Computed values

Crystal, Symmetry, Case, Method, Remark, Result
TaTiV2Si2, P4mm, -, r2SCAN, -, average DOS within approximately ±0.4 eV of the Fermi level 0.455 states/eV per atom
Fe₁₀OF₁₉, #38, -, r²SCAN+U, -, distance to the convex hull 14 meV per atom; ρ 4.27 g/cm3
Ca2BiTaO6, P21/m, -, r2SCAN, -, distance to the convex hull 108 meV per atom; cohesive energy per atom 5.86 eV per atom; ρ 6.90 g/cm3; formation energy with SOC -2.669 eV per atom
Cd₂ZnS₃, #156, -, PBEsol, -, lowest zone-center optical phonon frequency (negative if imaginary) 37.98 cm-1
GaAlN₂, #26, Si_{Al} defect, DD-RSH-CAM, -, trap level E_t − E_v (0/+) 4.98 eV; trap depth E_c − E_t (0/+) 0.04 eV
HfAu4Al2, R-3m, -, r2SCAN, -, EFG tensor eigenvalue V_zz for Hf -8.66 ×10²¹ V/m²; EFG asymmetry (Hf) 0.00; size of the Hf NMR quadrupolar coupling C_Q 706 MHz; highest Hf NQR frequency 151 MHz; EFG tensor eigenvalue V_zz for Al 1.04 ×10²¹ V/m²; EFG asymmetry (Al) 0.00
CaZnP₁₄, #62, -, r²SCAN shifted to the HSE06 gap, -, "calculated excess of the optical onset over the energy gap 0.25 eV; optical absorption edge at 10 μm⁻¹ (direct transitions only) 2.59 eV; α at 589 nm (direct transitions only) 0.67 per μm; ideal solar cell efficiency η (thickness L = 0.5 μm, direct absorption) 17.4 %"
SrYInCl₆, #163, -, r²SCAN+rVV10 shifted to the HSE06 gap, -, refractive index in the long-wavelength limit 1.77; high-frequency dielectric constant 3.14; refractive index at a wavelength of 589 nm 1.82; long-wavelength Δn 0.022; 589 nm birefringence 0.022; Abbe coefficient 24
CaPb₂UO₆, #14, -, r²SCAN + SOC, -, electrical conductivity per relaxation time σ/τ of the undoped material at 900 K 0.00042 ×10¹⁸ per Ω m s
Sc₃AlSi₂, #71, "+2.25% shear, axes [100] and [010]", PBEsol, -, lowest zone-center optical phonon frequency (negative if imaginary) 149.1 cm-1
orthorhombic Ta₃N₅, -, "Fe_{Ta} defect, Wyckoff position 8f (0, 0.13, 0.56), chemical potentials set by the host's decomposition products", r²SCAN with HSE06 band edges, further charges may be stable, "formation energy (charge +2, Fermi level at VBM) 2.17 eV; formation energy (charge +1, Fermi level at VBM) 3.70 eV; formation energy (charge 0, Fermi level at VBM) 4.12 eV; formation energy (charge -1, Fermi level at VBM) 4.98 eV; formation energy (charge -2, Fermi level at VBM) 6.21 eV"
layered LiRhO₂, -, electrons in the conduction band, r²SCAN + SOC, -, Seebeck coefficient S at T = 300 K and doping concentration 1e+18 cm⁻³ -674 uV/K; Seebeck coefficient S at T = 300 K and doping concentration 1e+19 cm⁻³ -476 uV/K; Seebeck coefficient S at T = 300 K and doping concentration 1e+20 cm⁻³ -281 uV/K; Seebeck coefficient S at T = 300 K and doping concentration 1e+21 cm⁻³ -113 uV/K
La₂Co₂Sn₂C, #12, -, r2SCAN, -, (ρλ)_max (worst transport axis) 24.8 ×10⁻¹⁶ Ω m²
Zr₅MoRu₄, #123, -, r2SCAN, -, reflectance at 450 nm 50 %; reflectance at 550 nm 52 %; reflectance at 633 nm 57 %; reflectance at 650 nm 57 %
Y₂TaNbSi₂, #115, -, PET-OMat-S (machine-learned potential), -, lowest zone-center optical phonon frequency (negative if imaginary) 121.9 cm-1
Cs4Ac3BiS8, R-3m, -, r²SCAN+rVV10, -, nearest-neighbour Bi–S distance 2.90 angstrom; nearest-neighbour Ac–S distance 2.98 angstrom; nearest-neighbour Cs–S distance 3.51 angstrom